{"formula": "monoclinic MnInCl3", "sg": "C2/m", "xc": "r²SCAN+U+rVV10", "total magnetic moment [μB/formula unit]": 0.00}
{"formula": "triclinic La4W6O23Te", "sg": "P1", "xc": "hybrid DFT (HSE06)", "magnetic moment [μB/formula unit]": 0.00}
{"formula": "orthorhombic LaZn2", "sg": "Imma", "xc": "DFT (r2SCAN)", "magnetic moment per formula unit [μB]": 0.00}
{"formula": "orthorhombic MgMnGeO4", "sg": "Pnma", "xc": "hybrid DFT (HSE06)", "magnetic moment [μB/formula unit]": 0.00}
{"formula": "In5Se8", "sg": "F-43m", "xc": "r²SCAN+rVV10", "remark": "the magnetic order is undecided", "net moment [μB/formula unit]": 0.5}
{"formula": "Sr2YCu3O7", "sg": "Pmmm", "xc": "DFT (r2SCAN)", "total spin moment [μB per formula unit]": 0.00}
{"formula": "hexagonal Ca3La2Ge3", "sg": "P6_3/mcm", "xc": "DFT (r2SCAN)", "total magnetic moment per formula unit [μB]": 0.00}
{"formula": "tetragonal GdO", "sg": "P4/mmm", "xc": "DFT (r2SCAN)", "remark": "the magnetic order is undecided", "magnetic moment [μB per formula unit]": 4.1}
{"formula": "orthorhombic WMoMnB2", "sg": "Cmmm", "xc": "revPBE", "remark": "another spin order may be lower", "magnetic moment per formula unit [μB]": 2.15}
{"formula": "orthorhombic K2AuO", "sg": "Pnnm", "xc": "DFT (r2SCAN)", "magnetic moment [μB/formula unit]": 0.00}
{"formula": "orthorhombic Na3VP2", "sg": "Ibam", "xc": "DFT (PBE)", "net magnetic moment [μB per formula unit]": 0.17}
{"formula": "EuMn2GeN", "sg": "Cmcm", "xc": "DFT (r2SCAN)", "magnetic moment per formula unit [μB]": 6.5}
{"formula": "tetragonal Ba2EuReO6", "sg": "I4/m", "xc": "DFT (r2SCAN)", "magnetic moment [μB/formula unit]": 8.0}
{"formula": "monoclinic CeRu5Al4", "sg": "C2/m", "xc": "DFT (r2SCAN)", "magnetic moment per formula unit [μB]": 0.00}
{"formula": "hexagonal VReSe4", "sg": "P-6m2", "xc": "rev-vdW-DF2", "net moment [μB/formula unit]": 0.19}
{"formula": "trigonal Li3Ni4F18", "sg": "P321", "xc": "r²SCAN+U", "total magnetic moment [μB/formula unit]": 3.0}